First-principles data

Crystal, Space group, Theory, Result
TiOCl, Pmmn, rVV10, unit cell volume 98.47 Å³; number of atoms in the cell 6
GeSiO4, F-43m, DFT (PBEsol), cell volume (24 atoms) 454.5 Å³
V2Mn3C3, #12, DFT (r2SCAN), cell volume V 166.2 Å³; number of atoms in the cell 16; volume per atom 10.39 Å³
rock salt ytterbium(II) selenide, -, HSE06+D3, cell volume V 198.4 Å³; number of formula units Z 4
PbHgSSe, #156, DFT (PBE), unit cell volume (4 atoms) 134.5 Å³; volume per atom 33.63 Å³
Al2NP, #156, DFT (LDA), unit cell volume (8 atoms) 117.6 Å³; volume per atom 14.69 Å³
La3CuGeSe7, P63, r²SCANh, cell volume V 621.1 Å³; number of atoms in the cell 24
Sr4SeS5, Cm, DFT (r2SCAN), cell volume V (20 atoms) 527.2 Å³